Cl6 K2 Nb1 in P3̄m1 was studied in MACE-MPA-0 (machine-learned potential), where its conventional cell volume (9 atoms) equals 267.8 Å³. Within DFT-PBE, In2PBi in R3m is found to have a volume of the conventional unit cell (hexagonal axes, Z = 3) of 395.0 Å³. Al2 Ga1 In2 N5 in I4̄m2 was studied in optB88-vdW, where its volume of the conventional unit cell equals 260.2 Å³ and its number of atoms in the cell equals 20. Within DFT-PBE, As1 Cl3 Mn1 Na4 in P4/nmm is found to have a unit cell volume of 403.0 Å³ and a number of formula units Z of 2. PtNiCo3 in P3m1 was studied in DFT-PBEsol, where its cell volume V equals 62.53 Å³ and its number of atoms in the cell equals 5. Within DFT-r2SCAN, Mn1 V1 Zn1 in I4mm is found to have a volume of the conventional unit cell of 74.57 Å³ and a number of formula units Z of 2. B1 C1 Y1 in Cmcm was studied in DFT-r2SCAN, where its volume of the conventional unit cell (Z = 4) equals 156.0 Å³. Ag2In2Te3Se in C2 was studied in DFT-r2SCAN, where its unit cell volume (16 atoms) equals 520.2 Å³. Ga2 P1 Sb1 in C2/m was studied in DFT (LDA), where its unit cell volume equals 155.3 Å³ and its number of formula units Z equals 2. Within GFN1-xTB (tight binding), Nb1 W6 in C2/m is found to have a cell volume (Z = 2) of 234.8 Å³. As3 Ca2 Li8 P1 in Pm was studied in PET-OMat-S (machine-learned potential), where its unit cell volume equals 248.0 Å³ and its number of atoms in the cell equals 14. Within revPBE0, BaSr2Sb2 in P-3m1 is found to have a cell volume V of 218.8 Å³ and a number of atoms in the cell of 5. Within MACE-MPA-0 (machine-learned potential), Ba3 Hf1 O9 Sn1 Zr1 in Amm2 is found to have a cell volume V of 449.1 Å³, a number of atoms in the cell of 30 and a volume per atom of 14.97 Å³. Within DFT-PBEsol, Co1 Mo1 Ti1 V1 in F4̄3m is found to have a unit-cell volume (Z = 4) of 211.3 Å³. As4 Mg3 Pd3 in P4̄3m was studied in DFT-PBE, where its unit cell volume equals 221.4 Å³ and its number of formula units Z equals 1. wurtzite BeS was studied in AM05, where its unit cell volume equals 56.90 Å³ and its number of formula units Z equals 2. Within MACE-MPA-0+D3(BJ) (machine-learned potential), ZnTlAlO4 in R3m is found to have a unit cell volume (hexagonal axes, 21 atoms) of 252.7 Å³. Within HSE06+D3, Br1 O1 Sc1 in Pmmn is found to have a conventional cell volume (Z = 2) of 117.6 Å³ and a volume per atom of 19.60 Å³. Within DFT-r2SCAN, TlAlF4 in P4/mmm is found to have a volume of the conventional unit cell (6 atoms) of 84.18 Å³ and a volume per atom of 14.03 Å³. Within DFT-r2SCAN, S2 Si1 in P4₂/nmc is found to have a unit cell volume (Z = 8) of 670.1 Å³. Within PET-MAD-S 1.6+D3(BJ) (machine-learned potential), Se in P3₁21 (remark: doubtful: it relaxed to a cell whose proportions differ from the given one's by over 8%) is found to have a unit-cell volume of 82.76 Å³ and a number of atoms in the cell of 3. Within MS1, Al1 C2 Ti1 V2 in P6₃/mmc is found to have a cell volume V of 136.7 Å³ and a number of atoms in the cell of 12. Cu1 Ta1 in R3̄m was studied in DFT-PBE, where its volume of the conventional unit cell (hexagonal axes, Z = 3) equals 94.32 Å³. Within rev-vdW-DF2, 2H-PbI₂ is found to have a volume of the conventional unit cell of 127.3 Å³ and a number of atoms in the cell of 3.